Formula; Symmetry; Theory; Result
C14H8Mn2N12W; P-1, #2; r²SCAN+rVV10; valence-band separation E_v1 − E_v2 within the VBM spin channel 0.02 eV
VAuS2; P6_3/mmc, #194; DFT (r2SCAN); valence-band separation E_v1 − E_v2 within the VBM spin channel 0.00 eV
VHgCl2; P-3m1, #164; r²SCAN+U+rVV10; valence-band separation E_v1 − E_v2 within the VBM spin channel 0.21 eV
BiCe3O4Cl4; Pmm2, #25; r²SCAN+U; "valence-band separation E_v1 − E_v2 within the VBM spin channel 0.00 eV; absolute energy difference between the majority- and minority-spin VBMs 2.39 eV"